Formula  Symmetry  Functional  Remark  ω_max(Γ) [cm^-1]
tin mercury sulfide SnHgS2  P-3m1  PET-OMat-S (machine-learned potential)  doubtful: it relaxed to a cell whose proportions differ from the given one's by over 8%; without LO-TO splitting  340